Within r2SCAN, SrZnP (space group C2/m) is found to have a lowest optical-branch frequency at the BZ center (negative for an imaginary mode) of 98.60 cm-1.
Pt5Ni (space group P4/mmm) was studied in r2SCAN (remark: doubtful), where its lowest optical-branch frequency at the BZ center (negative for an imaginary mode) equals 57.21 cm-1.
copper indium ditelluride (space group I-42d, #122) (ε_biax = -0.5% in the (110) plane) was studied in HSE06, where its lowest optical-branch frequency at the BZ center (negative for an imaginary mode) equals 51.16 cm-1.
Within rVV10, elemental sulfur (space group Cmme, #67) (pressurized to 1.5 GPa) is found to have a lowest optical-branch frequency at the BZ center (negative for an imaginary mode) of 93.87 cm-1.
ZrMnCoGe (space group F-43m, #216) (ε_biax = -1.5% in the (001) plane) was studied in HSE06, where its lowest optical-branch frequency at the BZ center (negative for an imaginary mode) equals 199.1 cm-1.
Within PBEsol+D3, ZnHg5Se4Te2 (space group P3m1, #156) is found to have a lowest optical-branch frequency at the BZ center (negative for an imaginary mode) of 13.78 cm-1.
NbPtZn (space group P-6m2, #187) was studied in HISS, where its lowest optical-branch frequency at the BZ center (negative for an imaginary mode) equals 82.02 cm-1.
Within PBEsol, V4Ni (space group C2/m) (on the lattice of V4Rh) is found to have a lowest optical-branch frequency at the BZ center (negative for an imaginary mode) of 128.6 cm-1.
CoMnCr4Se8 (space group F-43m, #216) was studied in MACE-MPA-0 (machine-learned potential) (remark: not the ground state), where its lowest optical-branch frequency at the BZ center (negative for an imaginary mode) equals 76.95 cm-1.
Within PBEsol, SrCa2Sb2 (space group P-3m1, #164) is found to have a lowest optical-branch frequency at the BZ center (negative for an imaginary mode) of 74.47 cm-1, an average ε_∞ of 8.288 and a static refractive index n(0) averaged over directions of 2.879.
Within HSE06, CaZnN (space group P4_2/mmc, #131) is found to have a lowest optical-branch frequency at the BZ center (negative for an imaginary mode) of 83.36 cm-1.
B2 CoGa (space group Pm-3m, #221) (+1% uniaxial deformation along [001]) was studied in PBEsol, where its lowest optical-branch frequency at the BZ center (negative for an imaginary mode) equals 241.5 cm-1.
Within PBEsol, LaZnSn2 (space group P4/nmm, #129) is found to have a lowest optical-branch frequency at the BZ center (negative for an imaginary mode) of 57.28 cm-1.
Cd2SnSiSb4 (space group I-4, #82) was studied in PBEsol, where its lowest optical-branch frequency at the BZ center (negative for an imaginary mode) equals 32.43 cm-1.
Ba2ScAl3O8 (space group P3, #143) was studied in MACE-MPA-0 (machine-learned potential), where its lowest optical-branch frequency at the BZ center (negative for an imaginary mode) equals -39.23 cm-1.
PtCu3Al4 (space group P4/mmm, #123) was studied in MACE-MPA-0 (machine-learned potential), where its lowest optical-branch frequency at the BZ center (negative for an imaginary mode) equals 70.30 cm-1.
γ-tungstia (+3% strain along the [010] axis, no transverse cell relaxation) was studied in HSE06, where its lowest optical-branch frequency at the BZ center (negative for an imaginary mode) equals 65.76 cm-1.
AgYSn2 (space group P4/mmm) was studied in HSE06, where its lowest optical-branch frequency at the BZ center (negative for an imaginary mode) equals 61.28 cm-1.
Ba2IrO4 (space group I4/mmm) (+1.2% shear strain between [100] and [001]) was studied in PBEsol, where its lowest optical-branch frequency at the BZ center (negative for an imaginary mode) equals 94.80 cm-1.
Sr3Au2Mg2P4 (space group P-3m1, #164) (lattice fixed to that of Sr3Ag2Mg2P4) was studied in PET-OMAD-S (machine-learned potential), where its lowest optical-branch frequency at the BZ center (negative for an imaginary mode) equals 46.64 cm-1.
RbTlSn2Cl6 (space group R3, #146) was studied in PBEsol, where its lowest optical-branch frequency at the BZ center (negative for an imaginary mode) equals 38.73 cm-1, its average ε_∞ equals 4.176 and its static refractive index n(0) averaged over directions equals 2.043.
CdSc2S4 (space group P-42m) was studied in PBEsol, where its lowest optical-branch frequency at the BZ center (negative for an imaginary mode) equals 65.65 cm-1, its average ε_∞ equals 5.564, its static refractive index n(0) averaged over directions equals 2.359 and its n_e − n_o equals -0.057.
Within PBEsol, LiLuOS (space group P4/nmm, #129) is found to have a lowest optical-branch frequency at the BZ center (negative for an imaginary mode) of 56.93 cm-1, an average ε_∞ of 5.382, a κ_l,avg (300 K) of 7.777 W m-1 K-1, a lattice thermal conductivity κ_⊥ (normal to c) at 300 K of 10.24 W m-1 K-1, a lattice thermal conductivity in the c direction at 300 K of 2.860 W m-1 K-1 and an isotropic average of the lattice thermal conductivity tensor at 300 K in the absence of isotopic disorder of 7.975 W m-1 K-1.
PbSiCSn (space group R3m) was studied in HSE06, where its lowest optical-branch frequency at the BZ center (negative for an imaginary mode) equals 20.86 cm-1.